DFT results

Task: estimate the r2SCAN+rVV10 result for triclinic C11H14N2OS [No. 2].
Answer: elastic constant (C11) 17.9 GPa, elastic constant (C12) 6.0 GPa, elastic constant (C13) 8.8 GPa, elastic constant (C22) 24.2 GPa, elastic constant (C23) 9.3 GPa and elastic constant (C33) 19.5 GPa